Simulation summary

Within r²SCAN, YFe2Ga2B [P4/mmm] is found to have a ΔE_hull of 123 meV per atom, an atomization energy per atom of 4.61 eV atom⁻¹, an electronic density of states at the Fermi level N(EF) of 0.39 per eV per atom, a band value of the electronic specific heat coefficient of 5.58 mJ/(mol K²) and a crystal density of 6.66 g/cm^3.

Within r²SCAN, TiZrMnSe4 [Cm] is found to have a ΔE_hull of 7 meV per atom, an atomization energy per atom of 4.71 eV atom⁻¹, an electronic density of states at the Fermi level N(EF) of 0.26 per eV per atom, a band value of the electronic specific heat coefficient of 4.34 mJ/(mol K²) and a crystal density of 5.57 g/cm^3.

Al3CoNb3Si2 [P-62m] was studied in r²SCAN, where its ΔE_hull equals 82 meV per atom, its atomization energy per atom equals 5.42 eV atom⁻¹, its electronic density of states at the Fermi level N(EF) equals 0.38 per eV per atom, its band value of the electronic specific heat coefficient equals 7.92 mJ/(mol K²) and its crystal density equals 6.00 g/cm^3.

Within r²SCAN, Rb2YTe3O12 [R-3m] is found to have a ΔE_hull of 47 meV per atom, an atomization energy per atom of 4.19 eV atom⁻¹, an electronic density of states at the Fermi level N(EF) of 0.33 per eV per atom, a band value of the electronic specific heat coefficient of 14.0 mJ/(mol K²), a crystal density of 4.82 g/cm^3 and a ΔHf (incl. SOC) of -1.593 eV atom⁻¹.

Sn3AlCa4 [Pmm2] was studied in r²SCAN, where its ΔE_hull equals 23 meV per atom, its atomization energy per atom equals 3.37 eV atom⁻¹, its electronic density of states at the Fermi level N(EF) equals 0.25 per eV per atom, its band value of the electronic specific heat coefficient equals 4.64 mJ/(mol K²), its crystal density equals 3.77 g/cm^3 and its ΔHf (incl. SOC) equals -0.659 eV atom⁻¹.

GaInAu2Sr [I-4m2] was studied in r²SCAN, where its ΔE_hull equals 46 meV per atom, its atomization energy per atom equals 3.37 eV atom⁻¹, its electronic density of states at the Fermi level N(EF) equals 0.48 per eV per atom, its band value of the electronic specific heat coefficient equals 5.60 mJ/(mol K²), its crystal density equals 9.48 g/cm^3 and its ΔHf (incl. SOC) equals -0.612 eV atom⁻¹.

Er3Ni6Al2 [Im-3m] was studied in r²SCAN, where its ΔE_hull equals 0.0 meV per atom, its electronic density of states at the Fermi level N(EF) equals 0.51 per eV per atom, its band value of the electronic specific heat coefficient equals 13.2 mJ/(mol K²) and its crystal density equals 8.85 g/cm^3.

Ga2TiZr6 [P-62m] was studied in r²SCAN, where its ΔE_hull equals 90 meV per atom, its atomization energy per atom equals 5.21 eV atom⁻¹, its electronic density of states at the Fermi level N(EF) equals 0.78 per eV per atom, its band value of the electronic specific heat coefficient equals 16.47 mJ/(mol K²) and its crystal density equals 6.43 g/cm^3.

BiPd4Mg [C2/m] was studied in r²SCAN, where its ΔE_hull equals 61 meV per atom, its atomization energy per atom equals 3.77 eV atom⁻¹, its electronic density of states at the Fermi level N(EF) equals 0.44 per eV per atom, its band value of the electronic specific heat coefficient equals 6.24 mJ/(mol K²), its crystal density equals 10.82 g/cm^3 and its ΔHf (incl. SOC) equals -0.338 eV atom⁻¹.

Ga3NiLa [I-4m2] was studied in r²SCAN, where its ΔE_hull equals 71 meV per atom, its atomization energy per atom equals 4.01 eV atom⁻¹, its electronic density of states at the Fermi level N(EF) equals 0.45 per eV per atom, its band value of the electronic specific heat coefficient equals 5.35 mJ/(mol K²) and its crystal density equals 7.26 g/cm^3.

BaPt2Si2 [Fddd] was studied in r²SCAN, where its ΔE_hull equals 81 meV per atom, its atomization energy per atom equals 5.50 eV atom⁻¹, its electronic density of states at the Fermi level N(EF) equals 0.49 per eV per atom, its band value of the electronic specific heat coefficient equals 5.80 mJ/(mol K²), its crystal density equals 8.85 g/cm^3 and its ΔHf (incl. SOC) equals -0.939 eV atom⁻¹.

AlZnMg2 [Amm2] was studied in r²SCAN, where its ΔE_hull equals 43 meV per atom, its atomization energy per atom equals 2.15 eV atom⁻¹, its electronic density of states at the Fermi level N(EF) equals 0.33 per eV per atom, its band value of the electronic specific heat coefficient equals 3.16 mJ/(mol K²) and its crystal density equals 3.14 g/cm^3.

NiCoSc2 [P4/mmm] was studied in r²SCAN, where its ΔE_hull equals 0.0 meV per atom, its atomization energy per atom equals 4.76 eV atom⁻¹, its electronic density of states at the Fermi level N(EF) equals 0.43 per eV per atom, its band value of the electronic specific heat coefficient equals 4.08 mJ/(mol K²) and its crystal density equals 5.53 g/cm^3.

Rb3Cu2PdF9 [P-3m1] was studied in r²SCAN, where its ΔE_hull equals 24 meV per atom, its atomization energy per atom equals 3.75 eV atom⁻¹, its electronic density of states at the Fermi level N(EF) equals 0.18 per eV per atom, its band value of the electronic specific heat coefficient equals 6.5 mJ/(mol K²) and its crystal density equals 5.15 g/cm^3.

Nb2FeCaN4 [Cmcm] was studied in r²SCAN, where its ΔE_hull equals 34 meV per atom, its atomization energy per atom equals 5.91 eV atom⁻¹, its electronic density of states at the Fermi level N(EF) equals 0.19 per eV per atom, its band value of the electronic specific heat coefficient equals 3.52 mJ/(mol K²) and its crystal density equals 6.20 g/cm^3.

Within r²SCAN, SnPtRh2 [P4/mmm] is found to have a ΔE_hull of 6 meV per atom, an atomization energy per atom of 5.29 eV atom⁻¹, an electronic density of states at the Fermi level N(EF) of 0.73 per eV per atom, a band value of the electronic specific heat coefficient of 6.88 mJ/(mol K²), a crystal density of 13.95 g/cm^3 and a ΔHf (incl. SOC) of -0.320 eV atom⁻¹.

Within r2SCAN+rVV10, Np2RbS6 [Immm] is found to have a ΔE_hull of 0.0 meV per atom, an atomization energy per atom of 4.80 eV atom⁻¹, an electronic density of states at the Fermi level N(EF) of 0.49 per eV per atom, a band value of the electronic specific heat coefficient of 10.44 mJ/(mol K²), a crystal density of 5.48 g/cm^3 and a ΔHf (incl. SOC) of -1.519 eV atom⁻¹.

MoV10 [C2/m] was studied in r²SCAN, where its ΔE_hull equals 11 meV per atom, its atomization energy per atom equals 4.79 eV atom⁻¹, its electronic density of states at the Fermi level N(EF) equals 1.27 per eV per atom, its band value of the electronic specific heat coefficient equals 32.9 mJ/(mol K²) and its crystal density equals 6.73 g/cm^3.

Within r²SCAN, InMgSr [C2/m] is found to have a ΔE_hull of 39 meV per atom, an atomization energy per atom of 2.36 eV atom⁻¹, an electronic density of states at the Fermi level N(EF) of 0.54 per eV per atom, a band value of the electronic specific heat coefficient of 3.84 mJ/(mol K²) and a crystal density of 4.06 g/cm^3.

Within r²SCAN, Sn4Mg3CaBa2 [P-4m2] is found to have a ΔE_hull of 56 meV per atom, an atomization energy per atom of 3.03 eV atom⁻¹, an electronic density of states at the Fermi level N(EF) of 0.33 per eV per atom, a band value of the electronic specific heat coefficient of 7.9 mJ/(mol K²), a crystal density of 4.62 g/cm^3 and a ΔHf (incl. SOC) of -0.600 eV atom⁻¹.

Within r²SCAN, Ba3Rh4Zn2 [C2/m] is found to have a ΔE_hull of 9 meV per atom, an atomization energy per atom of 3.76 eV atom⁻¹, an electronic density of states at the Fermi level N(EF) of 0.34 per eV per atom, a band value of the electronic specific heat coefficient of 7.11 mJ/(mol K²) and a crystal density of 7.37 g/cm^3.

Ir6CoFe5 [C2/m] was studied in r²SCAN, where its ΔE_hull equals 35 meV per atom, its atomization energy per atom equals 6.04 eV atom⁻¹, its electronic density of states at the Fermi level N(EF) equals 0.56 per eV per atom, its band value of the electronic specific heat coefficient equals 15.8 mJ/(mol K²), its crystal density equals 15.59 g/cm^3 and its ΔHf (incl. SOC) equals -0.137 eV atom⁻¹.

Y5Si3C [P6_3/mcm] was studied in r²SCAN, where its ΔE_hull equals 48 meV per atom, its atomization energy per atom equals 5.41 eV atom⁻¹, its electronic density of states at the Fermi level N(EF) equals 0.70 per eV per atom, its band value of the electronic specific heat coefficient equals 14.94 mJ/(mol K²) and its crystal density equals 4.49 g/cm^3.

Sr2CaGa2 [R-3m] was studied in r²SCAN, where its ΔE_hull equals 55 meV per atom, its atomization energy per atom equals 2.65 eV atom⁻¹, its electronic density of states at the Fermi level N(EF) equals 0.49 per eV per atom, its band value of the electronic specific heat coefficient equals 5.75 mJ/(mol K²) and its crystal density equals 3.86 g/cm^3.